DFT results

We ran r2SCAN on tetragonal CeZnAsO (P4/nmm, No. 129) and found that its EFG tensor eigenvalue Vzz for Zn is -0.81 ×10²¹ V/m², its asymmetry parameter η of the Zn EFG tensor is 0.19, its magnitude of the Zn quadrupole coupling constant is 2.40 MHz, its highest zero-field quadrupole resonance frequency of the Zn nuclei is 0.715 MHz, its EFG tensor eigenvalue Vzz for As is 0.24 ×10²¹ V/m² and its asymmetry parameter η of the As EFG tensor is 0.68.
When monoclinic (C2H6OS)(CHBr3) (Cc, No. 9) is calculated with r²SCAN+rVV10, the EFG tensor eigenvalue Vzz for O is 16.4 ×10²¹ V/m², the asymmetry parameter η of the O EFG tensor is 0.21, the magnitude of the O quadrupole coupling constant is 10.2 MHz, the highest zero-field quadrupole resonance frequency of the O nuclei is 3.02 MHz, the EFG tensor eigenvalue Vzz for S is -19.7 ×10²¹ V/m² and the asymmetry parameter η of the S EFG tensor is 0.33.
We ran r2SCAN on orthorhombic LaZn2Al5 (Immm, No. 71) and found that its EFG tensor eigenvalue Vzz for La is -3.49 ×10²¹ V/m², its asymmetry parameter η of the La EFG tensor is 0.96, its magnitude of the La quadrupole coupling constant is 17.4 MHz, its highest zero-field quadrupole resonance frequency of the La nuclei is 3.36 MHz, its EFG tensor eigenvalue Vzz for Zn is 0.69 ×10²¹ V/m² and its asymmetry parameter η of the Zn EFG tensor is 0.47.
When monoclinic Sb(SO4)(OH)·H2O (P21/c, No. 14) is calculated with r²SCAN+rVV10, the EFG tensor eigenvalue Vzz for Sb is -30.3 ×10²¹ V/m², the asymmetry parameter η of the Sb EFG tensor is 0.10, the magnitude of the Sb quadrupole coupling constant is 397 MHz, the highest zero-field quadrupole resonance frequency of the Sb nuclei is 119 MHz, the EFG tensor eigenvalue Vzz for S is 3.68 ×10²¹ V/m² and the asymmetry parameter η of the S EFG tensor is 0.53.